Calculated properties

When Mg2ZrN2 (P-3m1) (-2% uniaxial strain along [0001]) is calculated with PBEsol, the near-Fermi-level density of states (DOS, window half-width ≈ 0.2 eV) is 0.249 states/eV per atom, the energy difference ΔE with respect to the unstrained lattice is 3.595 meV per atom and the σ_uniaxial (tensile > 0) is -4.312 GPa.
When triclinic Hf2S4Br3Cl (#1) is calculated with rVV10 (remark: doubtful), the me* is 2.66 m0.
We ran r2SCAN+rVV10 on cubic YH2(111) on a tetragonal Hf3Te2(001) substrate and found that its W_sep is 0.64 J/m², its shortest interatomic distance across the interface is 2.76 angstrom and its contact potential is -1.17 eV.
We ran r2SCAN+U shifted to the HSE06 gap on CdNi(TeO3)2 (P1) and found that its n (λ = 589 nm, E ⊥ ac) is 2.17, its refractive index at 589 nm for light polarized at 3° to a is 2.26 and its index of refraction at 589 nm for light polarized 4° from the c-axis is 2.27.
When rhombohedral Cd5SeS4 (#160) is calculated with r2SCAN and r2SCAN+rVV10, the optical permittivity ε_opt is 5.70, the ionic dielectric constant is 3.43, the real part of the refractive index is 2.39, the double refraction is 0.007, the normal-incidence reflectance below the band gap is 0.168 and the high-frequency polarizability α∞ is 37.4 Å³ per formula unit.
When C7H6AgNO2 (Pna21) is calculated with r2SCAN+rVV10, the calculated direct gap Eg^dir is 2.66 eV.
When the 119Sn Mössbauer spectrum of YMg2Ag2Sn2 (R-3m) is calculated with r2SCAN, the Sn isomer shift relative to CaSnO3 or SnO2 is 1.86 mm/s, the ΔEQ(Sn) is -0.42 mm/s, the electric field gradient Vzz at Sn is 5.02 ×10²¹ V/m² and the Sn quadrupolar asymmetry parameter ηQ is 0.00.
We ran r2SCAN+rVV10 on orthorhombic FeAl3Si2(110) on an orthorhombic CaCl2(110) substrate (remark: this method failed a lab check: work of separation) and found that its W_sep is 0.37 J/m².
When tetragonal Sc2CuIn8 (#123) is calculated with r2SCAN (remark: metallic, and in good metals electrons carry most of the heat), the ratio of bulk to shear moduli (K/G) is 3.32, the longitudinal wave speed cL is 3.57 km/s, the transverse acoustic velocity is 1.65 km/s, the average elastic wave velocity vm is 1.86 km/s, the ΘD is 197 K and the glass limit of κ_lat is 0.48 W m⁻¹ K⁻¹.
We ran GW (G₀W₀@r2SCAN) on Ag2HgGeSeS3 (Cm) and found that its spectral weight of the quasiparticle peak at the VBM is 0.73 and its quasiparticle renormalization factor Z at the CBM is 0.77.
When orthorhombic Li2GeBr4 (#43) is calculated with r2SCAN+rVV10, the VB1–VB2 splitting is 0.75 eV.
When monoclinic C6H10N3O11P2Tb (#15) is calculated with r2SCAN+rVV10, the elastic tensor component C46 is -0.8 GPa.
When LiNp2F8 (C2/m) is calculated with r2SCAN, the saturation magnetic polarisation Js is 0.50 T and the spin polarization P at the Fermi energy is 100 %.
When monoclinic ZnTa2(P2O7)3 (#14) is calculated with r2SCAN, the volume is 13.2 A^3/atom.
When tetragonal Pt2CoAl4 (#123) is calculated with r2SCAN, the single-crystal elastic constant C13 is 127.3 GPa, the single-crystal elastic constant C33 is 236.6 GPa, the single-crystal elastic constant C44 is 84.10 GPa, the maximum local spin moment is 1.475 Bohr magnetons, the Poisson's ratio from the Hill-averaged bulk and shear moduli is 0.308 and the speed of sound (longitudinal, polycrystalline) is 5.399 km/s.
We ran HSE06 + spin-orbit coupling on mobile electrons in monoclinic Cd5(BO3)3F (#8) and found that its thermoelectric power at 300 K and a carrier density of 1e+18 cm⁻³ is -374 uV/K, its thermoelectric power at 300 K and a carrier density of 1e+19 cm⁻³ is -186 uV/K and its thermoelectric power at 300 K and a carrier density of 1e+20 cm⁻³ is -56 uV/K.